Calculated properties

Mo₄BiCs₅O₁₆ [C2/c], substitutional fluorine on the oxygen site (F_O), site 8f at 0.2 0.44 0.49; HSE; trap level Et − Ev (1+/0): 3.46 eV; trap depth Ec − Et (1+/0): 1.41 eV; trap level Et − Ev (0/1−): 4.46 eV; trap depth Ec − Et (0/1−): 0.41 eV
In₂BeS₄ [Pc]; r2SCAN+rVV10; bulk modulus B: 44 GPa